formula, symmetry, functional, volume of the unit cell (hexagonal axes) [Å³], number of atoms in the cell
rhombohedral GaInPdBa, R3m, r2SCAN, 323.9, 12